Simulation summary

WC gives alpha-PbF<sub>2</sub> [No. 62] a conventional cell volume (Z = 4) of 189.8 Å³.
PET-OMat-S (machine-learned potential) predicts that InScAl2N4 [P3m1] has a conventional cell volume of 103.4 Å³ and a number of formula units Z of 1.
GGA-PBEsol gives NaRb<sub>2</sub>TlCl<sub>6</sub> [No. 148] a conventional cell volume (hexagonal axes) of 866.1 Å³, a number of atoms in the cell of 30 and a volume per atom of 28.87 Å³.
optB86b-vdW predicts that MoI<sub>2</sub> [No. 64] has a conventional cell volume (Z = 24) of 2501 Å³ and a volume per atom of 34.73 Å³.
HSE gives Fe3Ir4Si [I4/mmm] a conventional cell volume of 213.8 Å³, a number of formula units Z of 2 and a volume per atom of 13.36 Å³.
r2SCAN+rVV10 gives Ba<sub>3</sub>In<sub>2</sub>P<sub>4</sub> [No. 15] a conventional cell volume (36 atoms) of 1077 Å³ and a volume per atom of 29.92 Å³.
r2SCAN+rVV10 predicts that Rb<sub>2</sub>Zn<sub>2</sub>SbAs [No. 59] has a conventional cell volume of 364.2 Å³ and a number of formula units Z of 2.
r2SCAN+U predicts that BaMnF<sub>6</sub> [No. 166] has a conventional cell volume (hexagonal axes, 24 atoms) of 330.7 Å³ and a volume per atom of 13.78 Å³.